Calculated properties

r2SCAN+rVV10 run on Ta3WSe8 (Cm) finished: field gradient Vzz (W) = 15.1 ×10²¹ V/m², field gradient's asymmetry (W) = 0.83
r2SCAN run on tetragonal Mn₂Co₂Ni₂InGa (P4̄m2, No. 115) finished: field gradient Vzz (Ga) = 0.50 ×10²¹ V/m², field gradient's asymmetry (Ga) = 0.00, quadrupole coupling size (Ga) = 2.06 MHz, highest NQR line (Ga) = 1.03 MHz
r2SCAN+rVV10 run on monoclinic Cs₃InSe₃ (C2/m, No. 12) finished: field gradient Vzz (In) = 9.99 ×10²¹ V/m², field gradient's asymmetry (In) = 0.56, quadrupole coupling size (In) = 187 MHz, highest NQR line (In) = 30.3 MHz
r2SCAN run on TiNbNi (Ima2) finished: field gradient Vzz (Ti) = 2.09 ×10²¹ V/m², field gradient's asymmetry (Ti) = 0.76, quadrupole coupling size (Ti) = 12.5 MHz, highest NQR line (Ti) = 2.52 MHz, field gradient Vzz (Nb) = -5.52 ×10²¹ V/m², field gradient's asymmetry (Nb) = 0.84